Calculated properties

NiPtAl [I4mm] by DFT (r2SCAN) => interband contribution to ε2 at 3 eV 9.8, interband contribution to ε2 at 5 eV 6.6
Ga4Cu3 [#12] by DFT (r2SCAN) => interband contribution to ε2 at 0.5 eV 105, interband contribution to ε2 at 0.75 eV 57, interband contribution to ε2 at 1 eV 38, interband contribution to ε2 at 1.25 eV 28, interband contribution to ε2 at 1.5 eV 25, interband contribution to ε2 at 2 eV 27
Ta3Rh3Pd2 [Pmmm] by DFT (r2SCAN) => interband contribution to ε2 at 0.5 eV 74, interband contribution to ε2 at 0.75 eV 48, interband contribution to ε2 at 1 eV 35, interband contribution to ε2 at 1.25 eV 39, interband contribution to ε2 at 1.5 eV 41, interband contribution to ε2 at 2 eV 33
SnAu2Te3 [#44] by r²SCAN+rVV10 => interband contribution to ε2 at 3 eV 11, interband contribution to ε2 at 5 eV 6.8